DFT results

Ga₅As₃Te₃ [Pmm2, orthorhombic]
functional: r2SCAN+rVV10
bulk modulus: 52 GPa

NaTi2PbO6 [C2/c]
functional: MACE-MPA-0 (machine-learned potential)
bulk modulus: 60 GPa

magnesium gallium oxide [Cm, monoclinic]
functional: DFT-r2SCAN
bulk modulus: 191 GPa
expt.: MgGa2O4 (spinel, Fd-3m): bulk modulus 192 GPa (single crystal, 298 K, derived from measured elastic stiffnesses)

Y₂ZnGa₉ [P4/mmm, tetragonal]
functional: DFT-r2SCAN
bulk modulus: 69 GPa

WMo₃ [Pm3̄n, cubic]
functional: DFT-r2SCAN
bulk modulus: 279 GPa

Mg₃HgO₄ [Pmn2₁, orthorhombic]
functional: DFT-r2SCAN
bulk modulus: 117 GPa

aluminium [P4₁32, cubic]
functional: DFT-r2SCAN
bulk modulus: 81 GPa
expt.: Al (Fm-3m): bulk modulus 75 GPa (pure, soft)

LiCu₂Sn [P6₃/mmc, hexagonal]
functional: DFT-r2SCAN
bulk modulus: 86 GPa